Computed values

[DFT-r2SCAN] TaNiSi (space group Pnma): cell volume V (12 atoms) = 158.9 Å³
[optB88-vdW] CrB-type CaSi (space group Cmcm): unit-cell volume (8 atoms) = 187.7 Å³, volume per atom = 23.46 Å³
[DFT-PBEsol] C2SiN4 (space group Imma): cell volume V = 195.1 Å³, number of atoms in the cell = 28, volume per atom = 6.970 Å³
[DFT-r2SCAN] Li2TiS2 (space group P-3m1): unit cell volume (5 atoms) = 78.40 Å³, volume per atom = 15.68 Å³
[DFT-r2SCAN] Ni2Ir3Pt3 (space group P4/nmm): unit-cell volume (Z = 2) = 220.8 Å³
[vdW-DF-cx] Pb4C3Ge (space group I-42m): unit cell volume (16 atoms) = 355.4 Å³, volume per atom = 22.21 Å³
[vdW-DF3-opt1] LiAgB2O4 (space group I-4): unit cell volume (Z = 2) = 135.5 Å³, volume per atom = 8.467 Å³
[DFT-HSE06] CdTeO4 (space group P2/c): volume of the conventional unit cell (Z = 2) = 153.6 Å³
[MACE-MPA-0 (machine-learned potential)] Ge2AlGa3O8 (space group P1): conventional cell volume = 214.1 Å³, number of atoms in the cell = 14, volume per atom = 15.30 Å³
[r²SCAN+rVV10] NiAs-type ZrTe (space group P63/mmc): cell volume V = 95.68 Å³, number of formula units Z = 2
[r²SCAN+D3] FeGa3 (space group P42/mnm): unit-cell volume = 245.0 Å³, number of atoms in the cell = 16
[PET-OMat-S (machine-learned potential)] TaNi3Al2 (space group P4/mmm): cell volume = 76.53 Å³, number of atoms in the cell = 6, volume per atom = 12.75 Å³